crystal	space group	system	method	result
ordered W0.5Mo0.5STe	#6	free-standing 2D crystal, 1 monolayer	r2SCAN+D3(BJ)	cleavage energy 0.53 J/m²
NbCo3Ga2	P4/mmm	-	DFT (r2SCAN)	interband ε2 (0.5 eV) 38; interband ε2 (0.75 eV) 35; interband ε2 (1 eV) 42; interband ε2 (1.25 eV) 29; interband ε2 (1.5 eV) 23; interband ε2 (2 eV) 18